First-principles data

- tetragonal K2TeBr2Cl4 (space group I4/m): r2SCAN+rVV10 largest Brillouin scattering figure of merit n⁷p²/ρv 867.8 10⁻⁹ m² s/kg, dn_avg/dP 56.89 10⁻³ per GPa, maximum stress-optic constant C 34.38 per TPa, maximum acousto-optic figure of merit M2 for longitudinal waves 77.4 10⁻¹⁵ s³/kg
- rhombohedral Rb4CdBr6 (space group R-3c): r2SCAN+rVV10 largest Brillouin scattering figure of merit n⁷p²/ρv 166.4 10⁻⁹ m² s/kg, dn_avg/dP 30.05 10⁻³ per GPa, maximum stress-optic constant C 3.9 per TPa, maximum acousto-optic figure of merit M2 for longitudinal waves 15.84 10⁻¹⁵ s³/kg
- hexagonal KNbS2 (space group P63/mmc): r2SCAN+rVV10 largest Brillouin scattering figure of merit n⁷p²/ρv 1175.5 10⁻⁹ m² s/kg, dn_avg/dP -9.81 10⁻³ per GPa, maximum stress-optic constant C 23.47 per TPa, maximum acousto-optic figure of merit M2 for longitudinal waves 32.7 10⁻¹⁵ s³/kg
- CsAuO (space group I4/mmm): r2SCAN+rVV10 largest Brillouin scattering figure of merit n⁷p²/ρv 369.9 10⁻⁹ m² s/kg, dn_avg/dP 29.04 10⁻³ per GPa, maximum stress-optic constant C 24.8 per TPa, maximum acousto-optic figure of merit M2 for longitudinal waves 56.37 10⁻¹⁵ s³/kg
- orthorhombic Na3AlSb2 (space group Ibam): r2SCAN+rVV10 largest Brillouin scattering figure of merit n⁷p²/ρv 1716 10⁻⁹ m² s/kg, dn_avg/dP 13.64 10⁻³ per GPa, maximum stress-optic constant C 107.38 per TPa, maximum acousto-optic figure of merit M2 for longitudinal waves 71.11 10⁻¹⁵ s³/kg